* NaFeZr<sub>2</sub>F<sub>11</sub> (C2/m, No. 12): r2SCAN+U average volume of sodium atoms by Bader partitioning 8.4 Å3, average volume of iron atoms by Bader partitioning 9.8 Å3, average volume of zirconium atoms by Bader partitioning 9.5 Å3, average volume of fluorine atoms by Bader partitioning 15.9 Å3
* Y<sub>2</sub>Pd<sub>5</sub>Ag (I4/mmm, No. 139): DFT-r2SCAN average volume of yttrium atoms by Bader partitioning 13.4 Å3, average volume of palladium atoms by Bader partitioning 19.0 Å3, average volume of silver atoms by Bader partitioning 18.0 Å3
* Sr<sub>5</sub>Ca (Amm2, No. 38): DFT-r2SCAN average volume of strontium atoms by Bader partitioning 45.1 Å3, average volume of calcium atoms by Bader partitioning 65.8 Å3
* Tl2MnSnSe4 (I-42m): r2SCAN+rVV10 average volume of thallium atoms by Bader partitioning 27.5 Å3, average volume of manganese atoms by Bader partitioning 14.9 Å3, average volume of tin atoms by Bader partitioning 19.8 Å3, average volume of selenium atoms by Bader partitioning 32.0 Å3
* Ra<sub>2</sub>LaCu<sub>2</sub>CoO<sub>7</sub> (Pmmm, No. 47): r2SCAN+U average volume of radium atoms by Bader partitioning 25.0 Å3, average volume of lanthanum atoms by Bader partitioning 17.0 Å3, average volume of copper atoms by Bader partitioning 10.5 Å3, average volume of cobalt atoms by Bader partitioning 12.4 Å3, average volume of oxygen atoms by Bader partitioning 12.6 Å3
* AlVO<sub>3</sub> (P1, No. 1): r2SCAN+U average volume of aluminum atoms by Bader partitioning 3.5 Å3, average volume of vanadium atoms by Bader partitioning 7.7 Å3, average volume of oxygen atoms by Bader partitioning 13.4 Å3
* La<sub>3</sub>FeIn<sub>3</sub>Ge<sub>2</sub> (P-62m, No. 189): DFT-r2SCAN average volume of lanthanum atoms by Bader partitioning 23.8 Å3, average volume of iron atoms by Bader partitioning 18.6 Å3, average volume of indium atoms by Bader partitioning 25.3 Å3, average volume of germanium atoms by Bader partitioning 28.6 Å3
* Sr<sub>2</sub>AgIn (P2<sub>1</sub>/m, No. 11): DFT-r2SCAN average volume of strontium atoms by Bader partitioning 24.2 Å3, average volume of silver atoms by Bader partitioning 40.4 Å3, average volume of indium atoms by Bader partitioning 48.5 Å3
* Co<sub>6</sub>NiAs<sub>4</sub> (P-6m2, No. 187): DFT-r2SCAN average volume of cobalt atoms by Bader partitioning 10.6 Å3, average volume of nickel atoms by Bader partitioning 12.0 Å3, average volume of arsenic atoms by Bader partitioning 14.9 Å3
* CrAsS (P213): DFT-r2SCAN average volume of chromium atoms by Bader partitioning 10.9 Å3, average volume of arsenic atoms by Bader partitioning 21.2 Å3, average volume of sulfur atoms by Bader partitioning 20.7 Å3
* Mn<sub>3</sub>AlC<sub>2</sub> (P6<sub>3</sub>/mmc, No. 194): DFT-r2SCAN average volume of manganese atoms by Bader partitioning 9.9 Å3, average volume of aluminum atoms by Bader partitioning 14.2 Å3, average volume of carbon atoms by Bader partitioning 9.5 Å3
* elpasolite (NH<sub>4</sub>)<sub>2</sub>NaCrF<sub>6</sub>: r2SCAN+U average volume of sodium atoms by Bader partitioning 8.4 Å3, average volume of chromium atoms by Bader partitioning 7.2 Å3, average volume of nitrogen atoms by Bader partitioning 14.6 Å3, average volume of hydrogen atoms by Bader partitioning 2.2 Å3, average volume of fluorine atoms by Bader partitioning 14.9 Å3
* Sr<sub>4</sub>Pd<sub>2</sub>Ag (Cm, No. 8): DFT-r2SCAN average volume of strontium atoms by Bader partitioning 25.4 Å3, average volume of palladium atoms by Bader partitioning 41.2 Å3, average volume of silver atoms by Bader partitioning 44.1 Å3
* Hg<sub>3</sub>SbI<sub>3</sub> (Pm, No. 6): r2SCAN+rVV10 average volume of mercury atoms by Bader partitioning 28.7 Å3, average volume of antimony atoms by Bader partitioning 30.1 Å3, average volume of iodine atoms by Bader partitioning 48.0 Å3
* La<sub>8</sub>IrAl<sub>2</sub> (C2/m, No. 12): DFT-r2SCAN average volume of lanthanum atoms by Bader partitioning 28.9 Å3, average volume of iridium atoms by Bader partitioning 34.3 Å3, average volume of aluminum atoms by Bader partitioning 35.7 Å3
* TiV<sub>2</sub>Au (P4<sub>2</sub>/mmc, No. 131): DFT-r2SCAN average volume of titanium atoms by Bader partitioning 11.3 Å3, average volume of vanadium atoms by Bader partitioning 12.7 Å3, average volume of gold atoms by Bader partitioning 24.4 Å3
* rubidium tellurate (Rb<sub>2</sub>TeO<sub>4</sub>) (C2/m, No. 12): DFT-r2SCAN average volume of rubidium atoms by Bader partitioning 26.4 Å3, average volume of tellurium atoms by Bader partitioning 13.6 Å3, average volume of oxygen atoms by Bader partitioning 19.8 Å3
* Co<sub>3</sub>Al<sub>2</sub>Si (P4/mmm, No. 123): DFT-r2SCAN average volume of cobalt atoms by Bader partitioning 15.3 Å3, average volume of aluminum atoms by Bader partitioning 4.9 Å3, average volume of silicon atoms by Bader partitioning 10.4 Å3
* Sc<sub>2</sub>MgAu<sub>4</sub>Sn (R-3m, No. 166): DFT-r2SCAN average volume of scandium atoms by Bader partitioning 10.9 Å3, average volume of magnesium atoms by Bader partitioning 5.6 Å3, average volume of gold atoms by Bader partitioning 25.8 Å3, average volume of tin atoms by Bader partitioning 21.1 Å3
* Sr2Ir3PtAs4 (P-4m2): DFT-r2SCAN average volume of strontium atoms by Bader partitioning 17.0 Å3, average volume of iridium atoms by Bader partitioning 21.7 Å3, average volume of platinum atoms by Bader partitioning 21.7 Å3, average volume of arsenic atoms by Bader partitioning 17.6 Å3
* ThIr2 (Fd-3m): DFT-r2SCAN average volume of thorium atoms by Bader partitioning 19.4 Å3, average volume of iridium atoms by Bader partitioning 18.6 Å3
* Nb<sub>6</sub>P<sub>2</sub>N (C2/m, No. 12): DFT-r2SCAN average volume of niobium atoms by Bader partitioning 15.0 Å3, average volume of phosphorus atoms by Bader partitioning 17.6 Å3, average volume of nitrogen atoms by Bader partitioning 10.2 Å3
* C<sub>11</sub>H<sub>5</sub>F<sub>4</sub>NO (P-1, No. 2): r2SCAN+rVV10 average volume of carbon atoms by Bader partitioning 8.9 Å3, average volume of hydrogen atoms by Bader partitioning 4.5 Å3, average volume of oxygen atoms by Bader partitioning 16.8 Å3, average volume of nitrogen atoms by Bader partitioning 15.7 Å3, average volume of fluorine atoms by Bader partitioning 15.6 Å3
* NiPdZn<sub>2</sub> (P4/mmm, No. 123): DFT-r2SCAN average volume of nickel atoms by Bader partitioning 12.5 Å3, average volume of palladium atoms by Bader partitioning 16.3 Å3, average volume of zinc atoms by Bader partitioning 11.3 Å3